{"formula": "Hf4C2AsS(11-20)", "sg": "P-6m2", "case": "5.0 Å thick layer", "xc": "r2SCAN", "calculated band gap [eV]": 0.00}